Simulation summary

When the junction between β-(Al0.125Ga0.875)2O3 and β-Al0.75In0.5Ga0.75O3, coherently strained to (001)-oriented β-(Al0.125Ga0.875)2O3 is calculated with a dielectric-dependent hybrid + SOC, the electron barrier from β-(Al0.125Ga0.875)2O3 into β-Al0.75In0.5Ga0.75O3 is -0.162 eV, the calculated energy gap of β-(Al0.125Ga0.875)2O3 is 5.297 eV and the calculated energy gap of β-Al$_{0.75}$In$_{0.5}$Ga$_{0.75}$O$_{3}$ is 4.993 eV.

We ran r2SCAN meta-GGA on Sr$_{2}$CuSe$_{3}$O$_{9}$ in P-1, No. 2 and found that its hole band mass in a direction inclined at 13° to [100] is 17 m_e and its hole mass 37° off the ab-plane normal is 28 m_e.